r2SCAN run on Ta2Fe3Ga (space group P63/mmc), (20-23) surface finished: surface formation energy = 2.8 J/m^2
r2SCAN+rVV10 run on Sc2SnN(20-21) surface (space group P63/mmc) finished: surface formation energy = 1.5 J/m^2
r2SCAN run on Hf3SiC(1 1 0) surface (space group Cmcm), film 13.0 angstroms in thickness finished: surface formation energy = 2.6 J/m^2
r2SCAN+U run on MnTiO4(1 0 0) surface (space group Cmmm) finished: surface formation energy = 1.0 J/m^2
r2SCAN run on Mg3CdO4 (space group Cmmm), (100) surface finished: surface formation energy = 0.9 J/m^2
r2SCAN run on TlPbIn9Hf3(BO3)14(0001) surface (space group R3) (remark: may be polar) finished: surface formation energy = 0.9 J/m^2
r2SCAN run on Nb3GaC (space group Cmcm), (130) surface, ending in Ga over Nb finished: surface formation energy = 2.2 J/m^2
r2SCAN+rVV10 run on SnGeSeS (space group Pmn21), (010) surface finished: surface formation energy = 0.3 J/m^2